| Compound | Space group | Functional | Remark | Result |
|---|---|---|---|---|
| Ca₂BiTaO₆ | P2₁/c, no. 14 | vdW-DF-C09 | - | cell volume 277.2 Å³; number of formula units Z 2; volume per atom 13.86 Å³ |
| Hf₂AlSi₂ | Immm, no. 71 | DFT (PBEsol) | - | cell volume (Z = 2) 164.1 Å³ |
| KLiZnTe₂ | Cm, no. 8 | DFT (r2SCAN) | - | cell volume 294.5 Å³; number of atoms in the cell 10; volume per atom 29.45 Å³ |
| AlS2 | P-1 | r²SCAN+D3(BJ) | - | cell volume 133.3 Å³; number of atoms in the cell 6; volume per atom 22.21 Å³ |
| Be₂TeSe | P4̄m2, no. 115 | DFT (r2SCAN) | - | cell volume 79.48 Å³; number of formula units Z 1 |
| SnSi₇ | Cm, no. 8 | DFT (r2SCAN) | - | cell volume 347.2 Å³; number of formula units Z 2 |
| La₃Zn₁₁ | Immm, no. 71 | DFT (r2SCAN) | - | cell volume 539.3 Å³; number of atoms in the cell 28 |
| PbSi₄CGe₄ | R3m, no. 160 | DFT (PBEsol) | - | cell volume (hexagonal axes) 631.8 Å³; number of atoms in the cell 30; volume per atom 21.06 Å³ |
| Ba₂Au₄Sn₂SeS₅Te₂ | P1, no. 1 | DFT (PBEsol) | - | cell volume 445.0 Å³; number of formula units Z 1 |
| Y₂Mn₄Ga₃C₃ | C2, no. 5 | DFT (r2SCAN) | - | cell volume 654.2 Å³; number of atoms in the cell 48; volume per atom 13.63 Å³ |
| TiTaRu₂ | P2/m, no. 10 | PET-OMat-S (machine-learned potential) | - | cell volume (Z = 1) 63.46 Å³ |
| Fe₁₂PdPt₃ | Im3̄m, no. 229 | DFT (r2SCAN) | - | cell volume (Z = 2) 420.0 Å³ |
| Cd₂Hg₄S₅Se | P3m1, no. 156 | DFT (PBEsol) | - | cell volume 310.2 Å³; number of atoms in the cell 12; volume per atom 25.85 Å³ |
| CsClF₆ | R3̄, no. 148 | SevenNet-l3i5 (machine-learned potential) | - | cell volume (hexagonal axes, 24 atoms) 450.2 Å³ |
| HfZrTiTeS₅ | P1, no. 1 | HSE06+D3(BJ) | - | cell volume (Z = 1) 195.8 Å³ |
| CaDyScO4 | Pnma | DFT (r2SCAN) | - | cell volume (Z = 4) 350.0 Å³; volume per atom 12.50 Å³ |
| K₂SrCd₂S₄ | C2/m, no. 12 | hybrid DFT (HSE06) | - | cell volume (18 atoms) 504.4 Å³; volume per atom 28.02 Å³ |
| Na5Hg3 | P63/mcm | DFT (PBE) | - | cell volume (16 atoms) 465.9 Å³ |
| Cd₂SnSSe₂ | P3̄m1, no. 164 | r²SCAN+rVV10 | - | cell volume (Z = 1) 138.8 Å³ |
| NaMn₂SbSe | I4mm, no. 107 | r²SCAN+rVV10 | - | cell volume (10 atoms) 246.8 Å³ |
| CdGa₄Sb₄Te | R3m, no. 160 | r²SCAN+D3(BJ)-ATM | - | cell volume (hexagonal axes) 888.0 Å³; number of formula units Z 3 |
| PtGeS4 | P2/m | r²SCAN+rVV10 | - | cell volume (6 atoms) 116.8 Å³ |
| V4GaSn | P4/mmm | hybrid DFT (HSE06) | - | cell volume 87.16 Å³; number of formula units Z 1 |
| C7H9N | C2/c | rVV10 | doubtful: two programs disagree under rVV10 | cell volume (Z = 4) 591.0 Å³; volume per atom 8.691 Å³ |